First-principles data

formula & space group & functional & remark & E_form [eV per atom] & measured \\
\hline
Au2Nb & P6/mmm & rev-vdW-DF2 & - & -0.17 & - \\
CaLaIrCu & Amm2 & r2SCAN & - & -0.45 & - \\
Hf3NbH8 & Pm-3m & r2SCAN & - & -0.45 & - \\
FeSbO3 & R-3 & r²SCAN+U+rVV10 & - & -1.55 & - \\
NaBrO3 & P213 & optB88-vdW & - & -0.69 & formation enthalpy -342.8 kJ/mol \\
GaFe14Si & P4/mmm & r2SCAN & - & -0.04 & - \\
HgCd4S4Se & R3m & optB86b-vdW & doubtful: it includes the strain energy of another functional's geometry & -0.57 & - \\
Ni2HfLa & Amm2 & r2SCAN & - & -0.24 & - \\